Computed values

formula & symmetry & system & functional & remark & result \\
\hline
Zn4CdTe4S & Imm2 & neutral S-site vacancy, S-rich & r²SCAN+rVV10 & - & unrelaxed formation energy 4.12 eV; change of net moment 0.0 μB \\
PaHTeS & R3m & - & r²SCAN shifted to the HSE06 gap + SOC & - & refractive index at long wavelengths 3.18; electronic permittivity 10.1; refractive index at 589 nm 4.46; birefringence at long wavelengths 0.297; birefringence at 589 nm 1.073; onset of direct absorption at 1 per μm 1.73 eV \\
amorphous silicon magnesium oxide (Mg/(Si+Mg) = 0.14) & - & - & r²SCAN+rVV10 & a learned potential made the glass & harmonic heat capacity (500 K) 0.983 J/(g K); harmonic heat capacity (600 K) 1.05 J/(g K) \\
bismuth metasilicate & Cmc21 & Cl-for-O substitution, site 8b at 0.25 0.49 0.22, in the growth that favours it most & r²SCAN with HSE06 band edges & further charges may be stable & formation energy with Fermi level in mid gap 2.28 eV \\
rubidium tin oxide (Rb2Sn2O3) & R-3m & hole transport & r²SCAN + SOC & - & Seebeck coefficient at 600 K (doping 1e+18 per cm³) 416 μV/K; Seebeck coefficient at 600 K (doping 1e+19 per cm³) 226 μV/K; Seebeck coefficient at 600 K (doping 1e+20 per cm³) 83 μV/K \\
Ag3CrCl8 & C222 & - & r²SCAN+U+rVV10 & - & mean Bader basin volume (Ag) 17.1 Å³; mean Bader basin volume (Cr) 9.1 Å³; mean Bader basin volume (Cl) 27.3 Å³ \\
In2Sb4TeSe7 & Pm & - & rev-vdW-DF2 & - & density 6.107 g/cm³; mean distance to the nearest neighbour 2.875 Å; lattice constant a 7.154 Å; lattice constant b 4.144 Å; lattice constant c 13.05 Å; β of the conventional cell 101.0 ° \\
cesium rubidium ruthenium sulfide (CsRbRu2S4) & Cm & - & r²SCAN+rVV10 & - & nearest neighbours (Ru–S) 2.25 Å; nearest neighbours (Rb–S) 3.35 Å; nearest neighbours (Cs–S) 3.39 Å \\
Sc-Ni-Sn compound Sc4Ni3Sn4 & R3 & double counting: fixed, kelvin: 600 & PBEsol+DMFT at 600 K with a fixed double counting & - & magnetic ions' share of the states at the poorer edge of the gap by DMFT, taken as 0 if there is no gap or a wide band sets it 0.00 % \\
Sc2Ti3Ga4 & P21/c & - & r2SCAN meta-GGA & - & states at the Fermi level 0.68 per eV per atom \\
Ba-Rh compound BaRh & R-3m & - & r²SCAN+rVV10 & - & colour CIELAB (L*) 71; colour CIELAB (a*) 0.00; colour CIELAB (b*) -5; colour CIELAB (C*) 5 \\
Ni2SbAs & Pbcm & - & r2SCAN meta-GGA & - & formation energy -0.3 eV per atom \\